Computed values

Q: What does PET-OMat-S (machine-learned potential) give for Cd3Zn2Se4Te (Cm)?
A: The conventional cell volume is 568.5 Å³ and the number of formula units Z is 2.

Task: estimate the rSCAN result for cubic TaMoW2 (Fm-3m, no. 225).
Answer: volume of the conventional unit cell 259.9 Å³, number of atoms in the cell 16 and volume per atom 16.24 Å³

Q: What does HSEsol give for cubic Rb2PbCl6 (Fm-3m, no. 225)?
A: The unit cell volume (Z = 4) is 1068 Å³.

Task: estimate the BEEF-vdW result for hexagonal Sr2PdGa3 (P63/mmc, no. 194).
Answer: volume of the conventional unit cell (12 atoms) 273.6 Å³

Q: What does DFT-PBEsol give for cubic Ba2YAsO6 (Fm-3m, no. 225)?
A: The cell volume V (40 atoms) is 549.1 Å³ and the volume per atom is 13.73 Å³.

Task: estimate the MACE-MPA-0 (machine-learned potential) result for orthorhombic Ba3ZrTiSnO9 (Amm2, no. 38).
Answer: conventional cell volume 431.8 Å³ and number of atoms in the cell 30

Task: estimate the DFT-HSE06 result for CrB-type ZrSi.
Answer: unit cell volume 139.5 Å³ and number of atoms in the cell 8

Q: What does MACE-MPA-0 (machine-learned potential) give for monoclinic Co3Ni2Si10 (C2/m, no. 12)?
A: The volume of the conventional unit cell is 393.2 Å³ and the number of atoms in the cell is 30.

Task: estimate the DFT-r2SCAN result for MoCrAs3P (Cm).
Answer: volume of the unit cell 184.8 Å³ and number of formula units Z 2

Task: estimate the PBE+D3(BJ) result for rhombohedral TaS2 (R-3m, no. 166).
Answer: volume of the conventional unit cell (hexagonal axes, 18 atoms) 337.5 Å³

Task: estimate the DFT-r2SCAN result for tetragonal Mn6SiGeC2 (I-42m, no. 121).
Answer: unit cell volume 229.5 Å³ and number of formula units Z 2

Q: What does AM05 give for rock-salt InN?
A: The unit cell volume (8 atoms) is 102.5 Å³.

Q: What does DFT-r2SCAN give for tetragonal NdMnPdGe2 (I-4m2, no. 119)?
A: The unit cell volume (10 atoms) is 189.1 Å³.

Q: What does DFT-PBEsol give for tetragonal Hf3ZrO8 (I-42m, no. 121)?
A: The cell volume V is 260.8 Å³, the number of formula units Z is 2 and the volume per atom is 10.87 Å³.

Q: What does SevenNet-l3i5+D3(BJ) (machine-learned potential) give for trigonal HgZn3Te4 (P3m1, no. 156)?
A: The volume of the conventional unit cell is 239.2 Å³ and the number of formula units Z is 1.

Q: What does DFT-r2SCAN give for α-GeTe?
A: The unit cell volume (hexagonal axes, Z = 3) is 167.5 Å³ and the volume per atom is 27.92 Å³.

Q: What does PET-OMAD-S (machine-learned potential) give for orthorhombic PdCd7 (Pmm2, no. 25)?
A: The unit-cell volume (Z = 1) is 154.3 Å³.

Task: estimate the MACE-MPA-0 (machine-learned potential) result for RbNaPH (P3m1).
Answer: cell volume V (Z = 1) 98.42 Å³

Task: estimate the r²SCAN+D3(BJ) result for monoclinic Hf3ZrS5Se3 (Pm, no. 6).
Answer: cell volume V 281.6 Å³ and number of formula units Z 1

Task: estimate the MACE-MPA-0 (machine-learned potential) result for cubic W6AlGe (Pm-3, no. 200).
Answer: unit cell volume 122.9 Å³, number of formula units Z 1 and volume per atom 15.36 Å³

Task: estimate the DFT-r2SCAN result for cubic Mo6RuAg (Pm-3, no. 200).
Answer: volume of the unit cell 124.5 Å³, number of formula units Z 1 and volume per atom 15.57 Å³

Task: estimate the MACE-MPA-0 (machine-learned potential) result for tetragonal TiTaO4 (I-4m2, no. 119).
Answer: conventional cell volume 150.5 Å³ and number of formula units Z 2

Task: estimate the MACE-MPA-0 (machine-learned potential) result for δ-NbN.
Answer: unit cell volume (8 atoms) 88.15 Å³ and volume per atom 11.02 Å³

Q: What does rVV10 give for monoclinic NiPS4 (C2/m, no. 12)?
A: The unit cell volume is 467.7 Å³, the number of formula units Z is 4 and the volume per atom is 19.49 Å³.

Q: What does rMS-RPBEl give for tetragonal WRu2Ni (P4/mmm, no. 123)?
A: The conventional cell volume is 53.15 Å³ and the number of atoms in the cell is 4.

Q: What does r²SCAN+rVV10 give for monoclinic ordered RuSe0.5S1.5 (P21, no. 4)?
A: The cell volume (12 atoms) is 185.9 Å³.

Q: What does DFT-r2SCAN give for monoclinic Cu6SnSi2S9 (Cc, no. 9)?
A: The volume of the conventional unit cell (72 atoms) is 1313 Å³.

Task: estimate the PET-OMat-S (machine-learned potential) result for tetragonal Zr2Si (I4/mcm, no. 140).
Answer: volume of the unit cell (12 atoms) 233.7 Å³

Q: What does DFT-r2SCAN give for orthorhombic Zr3Fe4Si4 (Immm, no. 71)?
A: The cell volume V (Z = 2) is 324.1 Å³.

Q: What does DFT-r2SCAN give for hexagonal BaZnOS (P63mc, no. 186)?
A: The unit cell volume is 171.7 Å³ and the number of formula units Z is 2.

Q: What does DFT-PBEsol give for orthorhombic Fe4Ni (Fmmm, no. 69)?
A: The volume of the conventional unit cell (Z = 4) is 216.6 Å³.

Q: What does PET-OMAD-S (machine-learned potential) give for orthorhombic WS3 (Imma, no. 74)?
A: The unit cell volume is 301.6 Å³ and the number of atoms in the cell is 16.